Calculated properties

Compound; Space group; System; Method; Remark; Result
ZnPt4Mn3; Pmmm; -; r2SCAN; -; "ω_p 3.49 eV; rms electron group velocity at E_F 6.45 ×10⁵ m/s; ρλ 27.5 ×10⁻¹⁶ Ω m²; plasma frequency along the direction where it is lowest 3.06 eV; largest principal plasma frequency 3.90 eV; ρ_0λ along the best axis 21.8 ×10⁻¹⁶ Ω m²"
AlCs3Ge2O7; C2/c; holes; HSE06 + SOC; The holes are so heavy that they may hop rather than move in bands, which the calculation assumes; "maximum power factor per unit relaxation time (PF/τ) at 300 K 3.8 ×10¹⁰ W/(m K² s); maximum power factor per unit relaxation time (PF/τ) at 600 K 3.6 ×10¹⁰ W/(m K² s); maximum power factor per unit relaxation time (PF/τ) at 900 K 3.5 ×10¹⁰ W/(m K² s)"
rutile-type ruthenium oxide; -; -; r2SCAN; -; "maximum local moment m_max 0.75 μB; magnetization 0.00 T; abs((N_↑ − N_↓)/(N_↑ + N_↓)) at E_F 0.00 %; energy of the lowest non-ferromagnetic order relative to the ferromagnetic state -30 meV per magnetic atom"
CrAlGeO6; P42nm; -; r2SCAN+U; -; "root-mean-square displacement of oxygen along the c axis at 298 K 0.058 Å; rms vibrational amplitude of oxygen in a direction perpendicular to c at 298 K 0.065 Å"
chromium diselenide; P63/mmc; T = 300 K; r2SCAN+rVV10; -; "cubic anharmonicity of the forces at classical thermal amplitudes as a percentage of the harmonic term 16; percentage of the inverse lifetime of heat-carrying phonons due to four-phonon collisions 4; coherences' conductivity κ_C as a percentage of total lattice thermal conductivity 0.00"
ScP5; P21/m; -; r2SCAN; -; "electron effective mass in a direction tilted 6 degrees from the a axis 0.35 m0; electron effective mass at 6° from c* 0.51 m0; electron effective mass along the b axis 0.62 m0"
Li2AgSb(110) [F-43m]/SnO2(110) [P42/mnm], lattice match 3; -; -; r2SCAN+rVV10 with HSE06 band edges; -; "band offset VBM(film) − VBM(substrate) 3.88 eV; band offset CBM(film) − CBM(substrate) 1.69 eV"
calcium dioxide; Pna21; -3% (001) biaxial strain, out-of-plane dimension fixed; PBEsol; -; "energy difference ΔE with respect to the unstrained lattice 16.64 meV atom⁻¹; mean in-plane normal stress in the tension-positive convention -7.701 GPa"
Li(110) [Im-3m]/B6As(10-11) [R-3m]; -; -; r2SCAN+rVV10; this method failed a lab check: work of separation; ideal work of separation 2.82 J/m²
LaTiTaIr2; I-4m2; -; r2SCAN; -; "lanthanum 5d density of states at the Fermi energy per eV per lanthanum atom 0.76; lanthanum 4f density of states at the Fermi energy per eV per lanthanum atom 0.068; titanium 3d density of states at the Fermi energy per eV per titanium atom 0.72; tantalum 5d density of states at the Fermi energy per eV per tantalum atom 0.56; iridium 5d density of states at the Fermi energy per eV per iridium atom 0.16"
Ni9FeSn2; Immm; -; LDA; -; magnetization M 0.40 μB per atom
Au2MgF8; P21/c; F_i; HSE06; -; "charge-state transition level (+/0) referenced to the VBM 0.94 eV; charge-state transition level (+/0) under the CBM 3.24 eV; charge-state transition level (0/-) referenced to the VBM 2.43 eV; charge-state transition level (0/-) under the CBM 1.75 eV"
w-aluminium nitride; -; W_i, at the allowed chemical potentials that minimize its formation energy; r2SCAN with HSE06 band edges; further charges may be stable; defect formation energy E^f for a mid-gap Fermi level 10.54 eV
Ag3(NO3)2(SCN); P-1; -; r2SCAN; -; K_0 33 GPa
WSiGe; P3212; -; PBEsol; -; "polycrystalline shear modulus in the Voigt-Reuss-Hill approximation 130.6 GPa; Young's modulus (Voigt–Reuss–Hill average) 324.7 GPa; elastic stiffness c11 381.9 GPa; elastic stiffness c12 84.77 GPa; elastic stiffness c13 143.2 GPa; elastic stiffness c33 401.3 GPa"
SnCo8Sc3; P3m1; -; r2SCAN; -; "modulus of the Sc atomic spin moment with SO coupling 0.37 μB; net spin moment with SOC 11.26 μB per formula unit"